First-principles data

Q: What does LDA give for MgSnO2 in No. 99?
A: The volume of the conventional unit cell is 67.48 Å³ and the number of formula units Z is 1.

Task: estimate the PET-OMAD-S (machine-learned potential) result for Cr3Si-type Nb3Rh.
Answer: unit cell volume 133.4 Å³ and number of formula units Z 2